We ran OFR2 on intermetallic Mg2YAg (Imm2, #44) and found that its cell volume V is 172.7 Å³ and its number of atoms in the cell is 8.

When Zn2PbO4 (zinc lead oxide) (Fd-3m, #227) is calculated with SevenNet-0 (machine-learned potential), the cell volume is 718.6 Å³ and the number of atoms in the cell is 56.

We ran DFT-r2SCAN on In2Ga2AlP5 (indium gallium aluminum phosphide) (Cm, #8) and found that its volume of the unit cell is 447.4 Å³, its number of formula units Z is 2 and its volume per atom is 22.37 Å³.

When YZr4N4 (yttrium zirconium nitride) (I4/m, #87) is calculated with r2SCAN+rVV10, the unit-cell volume is 250.6 Å³ and the number of formula units Z is 2.

When V3Tc2F15 (P1) is calculated with r2SCAN+U, the unit cell volume is 305.8 Å³, the number of formula units Z is 1 and the volume per atom is 15.29 Å³.

When Ta4CP3 (Pm-3m, #221) is calculated with PET-OMat-S (machine-learned potential), the unit cell volume is 120.3 Å³ and the number of formula units Z is 1.

When PbSnSe2 (lead tin selenide) (R-3m, #166) is calculated with DFT-PBEsol, the volume of the conventional unit cell (hexagonal axes) is 328.3 Å³ and the number of formula units Z is 3.

We ran MS-PBEl on L12 TiCo3 (Pm-3m) (remark: doubtful) and found that its unit cell volume is 46.83 Å³, its number of atoms in the cell is 4 and its volume per atom is 11.71 Å³.

We ran PBE+U on Na2Cr3BiO8 (sodium chromium bismuth oxide) (R-3m, #166) and found that its unit cell volume (hexagonal axes) is 531.7 Å³, its number of formula units Z is 3 and its volume per atom is 12.66 Å³.

When BaSr2TaN3 (barium strontium tantalum nitride) (Amm2, #38) is calculated with DFT-r2SCAN, the unit cell volume is 595.2 Å³, the number of atoms in the cell is 28 and the volume per atom is 21.26 Å³.

We ran r2SCAN+rVV10 on CH4O2Se (P-1) and found that its unit cell volume is 163.7 Å³, its number of formula units Z is 2 and its volume per atom is 10.23 Å³.

We ran PBE0 on violet tungsten oxide (W18O49) (P2/m, #10) and found that its cell volume is 875.0 Å³, its number of formula units Z is 1 and its volume per atom is 13.06 Å³.